Simulation summary

Q: What does r²SCAN+rVV10 give for monoclinic lanthanum diiodide in P21/m?
A: The cell volume (6 atoms) is 247.8 Å³.